DFT results

According to PET-MAD-S 1.6 (machine-learned potential), hexagonal InCu3Pd2 (P-62m) has a cell volume V (6 atoms) of 86.42 Å³ and a volume per atom of 14.40 Å³.
At the PET-OMat-S (machine-learned potential) level, cubic NbW (Fd-3m) shows a cell volume V of 273.2 Å³, a number of formula units Z of 8 and a volume per atom of 17.07 Å³.
At the r2SCAN+rVV10 level, orthorhombic NdBCSe (Cmce) shows a cell volume V of 501.8 Å³, a number of formula units Z of 8 and a volume per atom of 15.68 Å³.
At the rev-vdW-DF2 level, trigonal ordered MoS0.5SeTe0.5 (P3m1) shows a cell volume V of 125.0 Å³ and a number of atoms in the cell of 6.
At the r2SCAN+U level, monoclinic Li8V9O40As7 (Pm) shows a cell volume V of 729.0 Å³ and a number of atoms in the cell of 64.
According to TM, tetragonal NiYP2 (I-4m2) has a cell volume V of 130.2 Å³ and a number of atoms in the cell of 8.
At the SevenNet-l3i5 (machine-learned potential) level, trigonal SnPdIn2 (P3m1) shows a cell volume V of 96.53 Å³, a number of atoms in the cell of 4 and a volume per atom of 24.13 Å³.
At the EAM (force field) level, CoAu3 (R-3m) shows a cell volume V (hexagonal axes) of 187.1 Å³ and a number of atoms in the cell of 12.
At the DFT-PBE level, fluorite-type LaH2 shows a cell volume V of 181.1 Å³ and a number of atoms in the cell of 12.
At the r2SCAN+rVV10 level, rhombohedral ordered Mg0.8Zn0.2S (R3m) shows a cell volume V (hexagonal axes, 30 atoms) of 655.5 Å³ and a volume per atom of 21.85 Å³.
According to DFT (r2SCAN), orthorhombic AlSe (Pnnm) has a cell volume V (Z = 4) of 213.4 Å³.
At the PET-MAD-S 1.6 (machine-learned potential) level, Hg3PSb (Pmm2) shows a cell volume V of 137.7 Å³, a number of formula units Z of 1 and a volume per atom of 27.53 Å³.